Calculated properties

[DFT (r2SCAN)] CuMg2InS4(001) (I-42m), outermost layer half a layer of CuIn, subsurface 2 S: averaged surface energy E_surf = 0.88 J/m^2, onset of empty surface states below the bulk CB edge = 0.38 eV, mean tensile surface stress τ (in-plane average) = -0.1 N/m